First-principles data

Na4Ge2Se5 (P-1) by r2SCAN+rVV10 → shear modulus of elasticity 17.6 GPa, Young modulus 43.5 GPa, Poisson's ratio (μ) 0.23, mass density 3.88 g/cc, hydrostatic bulk modulus 27.1 GPa, universal anisotropy index (5G_V/GR + KV/KR − 6) 0.33 [experiment: Na4Ge2Se5 (monoclinic): density 3.75 g/cm³ (directly measured density)]
W3Cr (Fm-3m) by r2SCAN → shear modulus of elasticity 150 GPa, Young modulus 384 GPa, Poisson's ratio (μ) 0.28, mass density 16.8 g/cc, hydrostatic bulk modulus 295 GPa, universal anisotropy index (5G_V/GR + KV/KR − 6) 0.12